{"compound": "Au6PbSn", "space_group": "P4/nmm", "method": "r2SCAN+rVV10", "cell volume [Å³]": 318.9, "number of formula units Z": 2, "volume per atom [Å³]": 19.93}
{"compound": "Rh5Zn", "space_group": "Cmmm", "method": "PET-OMAD-S (machine-learned potential)", "unit cell volume (12 atoms) [Å³]": 161.5}
{"compound": "Ge5Si8C", "space_group": "R3m", "method": "vdW-DF", "cell volume V (hexagonal axes) [Å³]": 892.9, "number of atoms in the cell": 42, "volume per atom [Å³]": 21.26}
{"compound": "NaHF2", "space_group": "R-3m, #166", "method": "DFT (r2SCAN)", "unit-cell volume (hexagonal axes, 12 atoms) [Å³]": 139.4}
{"compound": "Mn3FeCo10", "space_group": "Pm, #6", "method": "DFT-PBEsol", "unit-cell volume [Å³]": 144.4, "number of atoms in the cell": 14}
{"compound": "In5N2PSbAs", "space_group": "Cm, #8", "method": "HSE03", "volume of the unit cell (20 atoms) [Å³]": 456.2, "volume per atom [Å³]": 22.81}
{"compound": "LiBaScF6", "space_group": "P-31c, #163", "method": "DFT (r2SCAN)", "unit cell volume [Å³]": 277.0, "number of formula units Z": 2, "volume per atom [Å³]": 15.39}
{"compound": "LaFePS", "space_group": "P4/nmm, #129", "method": "MACE-MPA-0 (machine-learned potential)", "unit cell volume [Å³]": 143.5, "number of formula units Z": 2}
{"compound": "SiB8O8F12", "space_group": "P1, #1", "method": "DFT (r2SCAN)", "volume of the unit cell (Z = 1) [Å³]": 384.0, "volume per atom [Å³]": 13.24}
{"compound": "MnZnS2", "space_group": "P-3m1, #164", "method": "optB88-vdW", "remark": "not the ground state", "cell volume (4 atoms) [Å³]": 69.07}
{"compound": "Hf2TaS3Te3", "space_group": "Cm, #8", "method": "vdW-DF", "unit cell volume [Å³]": 496.6, "number of atoms in the cell": 18}
{"compound": "Ag2PbSiO4", "space_group": "P-6m2", "method": "DFT (r2SCAN)", "unit cell volume [Å³]": 123.7, "number of formula units Z": 1, "volume per atom [Å³]": 15.46}